| Formula | Space group | Method | Remark | Extinction coefficient at 193 nm |
|---|---|---|---|---|
| UO3 | P6/mmm | PBEsol | - | 2.016 |
| FeAu3F7 | Cmmm | PBEsol | doubtful: two programs disagree under PBEsol | 0.770 |
| Ba2P2O7 | C2/m | PBEsol | - | 0.190 |